Computed values

Ga2GdPt2 in P4/nmm was studied in r2SCAN, where its cell volume V (10 atoms) equals 184.4 Å³.

ScAl5N6 in P-4m2 was studied in r2SCAN, where its cell volume (Z = 1) equals 132.5 Å³.

MoPt in P4/mmm was studied in PBEsol, where its unit cell volume (Z = 1) equals 29.79 Å³.

Within SevenNet-l3i5+D3(BJ) (machine-learned potential), Br4ORbTa in C2 is found to have a unit cell volume of 387.4 Å³ and a number of atoms in the cell of 14.